Within HSE06, Cd2MgBeS2Se2 (Pm) (remark: doubtful: it includes the strain energy of another functional's geometry) is found to have an alloy formation enthalpy from the Pmn21 parent compounds CdBeSSe and CdMgSSe of 18.33 meV per atom.